HSE12s run on ordered Sr₁.₅Ca₁.₅Sn₅ [C2] finished: cell volume = 971.3 Å³, number of atoms in the cell = 32
r²SCAN run on Ruddlesden-Popper Ba2SnO4 [I4/mmm] finished: cell volume = 230.6 Å³, number of formula units Z = 2, volume per atom = 16.47 Å³
r²SCAN run on K₅Cu₄O₉ (potassium copper oxide) [Immm] finished: cell volume (36 atoms) = 640.1 Å³, volume per atom = 17.78 Å³
GGA-PBEsol run on intermetallic Co₄Ti₃Mn [Im3̄m] finished: cell volume = 196.2 Å³, number of atoms in the cell = 16
MACE-MPA-0 (machine-learned potential) run on KLiNb₂O₆ (potassium lithium niobium oxide) [R32] finished: cell volume (hexagonal axes) = 375.2 Å³, number of formula units Z = 3
BEEF-vdW run on intermetallic Sc₂Pt₉Ga [P4/mmm] finished: cell volume = 192.8 Å³, number of atoms in the cell = 12, volume per atom = 16.07 Å³
r2SCAN+rVV10 run on LaO₆SbZr [P312] finished: cell volume = 129.5 Å³, number of formula units Z = 1, volume per atom = 14.39 Å³
r²SCAN run on intermetallic Ba₆Rh₂Ag [P3̄1m] finished: cell volume (9 atoms) = 403.3 Å³, volume per atom = 44.81 Å³
r2SCANh run on Li₂Mo₃S₄ (lithium molybdenum sulfide) [P1] finished: cell volume (Z = 2) = 295.2 Å³
PET-OMat-S (machine-learned potential) run on ordered Si₀.₅Ge₀.₅ [P4₃22] finished: cell volume (8 atoms) = 175.6 Å³
r2SCAN+rVV10 run on N₃NbOSr₃ [R3m] finished: cell volume (hexagonal axes) = 408.5 Å³, number of formula units Z = 3
vdW-DF-C09 run on intermetallic PdAu₂In [P4/mmm] finished: cell volume = 69.48 Å³, number of formula units Z = 1
GGA-PBE run on Ni3S2 [R32] finished: cell volume (hexagonal axes, 15 atoms) = 202.4 Å³, volume per atom = 13.49 Å³
r²SCAN run on CdO [Pm-3m] finished: cell volume = 24.14 Å³, number of atoms in the cell = 2
r²SCAN run on Hf2ZrCoCu2Al3 [Amm2] finished: cell volume = 286.7 Å³, number of atoms in the cell = 18
r²SCAN run on intermetallic ZrAgAl [I4mm] finished: cell volume = 109.2 Å³, number of formula units Z = 2